First-principles data

crystal	space group	method	result
Sc6PSe5	C2/m	DFT (r2SCAN)	interband ε2 (3 eV) 2.3; interband ε2 (5 eV) 8.7
Pr5Bi3	P63/mcm	r2SCAN+rVV10	interband ε2 (3 eV) 14; interband ε2 (5 eV) 11
Y2NiP2	P63/mmc	DFT (r2SCAN)	interband ε2 (3 eV) 9.2; interband ε2 (5 eV) 8.1
YZn10Al2	Fmmm	DFT (r2SCAN)	interband ε2 (0.5 eV) 58; interband ε2 (0.75 eV) 45; interband ε2 (1 eV) 42; interband ε2 (1.25 eV) 54; interband ε2 (1.5 eV) 55; interband ε2 (2 eV) 46
Y2PdAu3Al4	P-4m2	DFT (r2SCAN)	interband ε2 (3 eV) 8.2; interband ε2 (5 eV) 7.3
Ti6SiTe2	P-62m	DFT (r2SCAN)	interband ε2 (0.5 eV) 61; interband ε2 (0.75 eV) 39; interband ε2 (1 eV) 38; interband ε2 (1.25 eV) 38; interband ε2 (1.5 eV) 35; interband ε2 (2 eV) 21
Ca3Au4Ga4	Immm	DFT (r2SCAN)	interband ε2 (0.5 eV) 87; interband ε2 (0.75 eV) 50; interband ε2 (1 eV) 37; interband ε2 (1.25 eV) 28; interband ε2 (1.5 eV) 20; interband ε2 (2 eV) 13
TiNiIr2	P4/mmm	DFT (r2SCAN)	interband ε2 (0.5 eV) 38; interband ε2 (0.75 eV) 39; interband ε2 (1 eV) 34; interband ε2 (1.25 eV) 31; interband ε2 (1.5 eV) 39; interband ε2 (2 eV) 41
YZrTe3	C2/m	r2SCAN+rVV10	interband ε2 (3 eV) 8.0; interband ε2 (5 eV) 7.7
LaNi3ZnAl	P2/m	DFT (r2SCAN)	interband ε2 (3 eV) 9.0; interband ε2 (5 eV) 7.9
La2MgAg3Zn4	P-4m2	DFT (r2SCAN)	interband ε2 (3 eV) 7.9; interband ε2 (5 eV) 5.0
Sc4Ni2CuAg	R-3m	DFT (r2SCAN)	interband ε2 (3 eV) 8.6; interband ε2 (5 eV) 7.8
La2Rh4P3	I-4m2	DFT (r2SCAN)	interband ε2 (0.5 eV) 28; interband ε2 (0.75 eV) 41; interband ε2 (1 eV) 39; interband ε2 (1.25 eV) 30; interband ε2 (1.5 eV) 19; interband ε2 (2 eV) 16
WAl12	Im-3	DFT (r2SCAN)	interband ε2 (0.5 eV) 82; interband ε2 (0.75 eV) 68; interband ε2 (1 eV) 95; interband ε2 (1.25 eV) 62; interband ε2 (1.5 eV) 56; interband ε2 (2 eV) 45
LiSc2Te3	Immm	r2SCAN+rVV10	interband ε2 (0.5 eV) 3.5; interband ε2 (0.75 eV) 5.1; interband ε2 (1 eV) 2.4; interband ε2 (1.25 eV) 1.7; interband ε2 (1.5 eV) 1.8; interband ε2 (2 eV) 2.9
ordered SrZnGe0.5Si0.5	P-6m2	DFT (r2SCAN)	interband ε2 (0.5 eV) 5.9; interband ε2 (0.75 eV) 0.73; interband ε2 (1 eV) 0.30; interband ε2 (1.25 eV) 17; interband ε2 (1.5 eV) 16; interband ε2 (2 eV) 23
Y5ScSe6	C2/m	DFT (r2SCAN)	interband ε2 (0.5 eV) 10; interband ε2 (0.75 eV) 4.1; interband ε2 (1 eV) 2.9; interband ε2 (1.25 eV) 2.5; interband ε2 (1.5 eV) 2.4; interband ε2 (2 eV) 2.0
Y4CuTe2Se	P2/m	r2SCAN+rVV10	interband ε2 (3 eV) 7.8; interband ε2 (5 eV) 8.7
La2MnZnC	P4/mmm	DFT (r2SCAN)	interband ε2 (0.5 eV) 49; interband ε2 (0.75 eV) 42; interband ε2 (1 eV) 32; interband ε2 (1.25 eV) 24; interband ε2 (1.5 eV) 25; interband ε2 (2 eV) 15
Ca3Ni4Ga2	C2/m	DFT (r2SCAN)	interband ε2 (3 eV) 8.6; interband ε2 (5 eV) 3.7
GdMnB4	Pbam	DFT (r2SCAN)	interband ε2 (3 eV) 13; interband ε2 (5 eV) 9.9
TiMo5	Cmmm	DFT (r2SCAN)	interband ε2 (3 eV) 22; interband ε2 (5 eV) 18
MnFe3	Fm-3m	DFT (r2SCAN)	interband ε2 (3 eV) 13; interband ε2 (5 eV) 6.6
ordered Hf0.125Zr0.875	Immm	DFT (r2SCAN)	interband ε2 (0.5 eV) 89; interband ε2 (0.75 eV) 61; interband ε2 (1 eV) 47; interband ε2 (1.25 eV) 39; interband ε2 (1.5 eV) 30; interband ε2 (2 eV) 25